Calculated properties

With r²SCAN+rVV10, we obtain for BiSc4Te3 (Cmmm) a shear elastic modulus of 36 GPa and a modulus of elasticity in tension of 91 GPa.